Computed values

[r²SCAN + spin-orbit coupling] scandium iodate in R-3, p-type carriers (remark: The holes are so heavy that they may hop rather than move in bands, which the calculation assumes): Seebeck coefficient at 900 K (doping 1e+18 per cm³) = 849 μV/K, Seebeck coefficient at 900 K (doping 1e+19 per cm³) = 650 μV/K, Seebeck coefficient at 900 K (doping 1e+20 per cm³) = 452 μV/K, Seebeck coefficient at 900 K (doping 1e+21 per cm³) = 253 μV/K
[r²SCAN + spin-orbit coupling] La3YO6 in Ia-3, p-type carriers: Seebeck coefficient at 900 K (doping 1e+18 per cm³) = 762 μV/K, Seebeck coefficient at 900 K (doping 1e+19 per cm³) = 564 μV/K, Seebeck coefficient at 900 K (doping 1e+20 per cm³) = 367 μV/K, Seebeck coefficient at 900 K (doping 1e+21 per cm³) = 184 μV/K
[HSE06 + spin-orbit coupling] rock-salt YP in Fm-3m, holes: Seebeck coefficient at 900 K (doping 1e+18 per cm³) = -20 μV/K, Seebeck coefficient at 900 K (doping 1e+19 per cm³) = -19 μV/K, Seebeck coefficient at 900 K (doping 1e+20 per cm³) = -6 μV/K, Seebeck coefficient at 900 K (doping 1e+21 per cm³) = 52 μV/K
[r²SCAN + spin-orbit coupling] Y3TaO7 in Cmcm, electrons: Seebeck coefficient at 900 K (doping 1e+18 per cm³) = -760 μV/K, Seebeck coefficient at 900 K (doping 1e+19 per cm³) = -561 μV/K, Seebeck coefficient at 900 K (doping 1e+20 per cm³) = -363 μV/K, Seebeck coefficient at 900 K (doping 1e+21 per cm³) = -168 μV/K